Simulation summary

crystal; symmetry; method; net moment [μB per atom]
Cr₂C; No. 60; r2SCAN; 0.00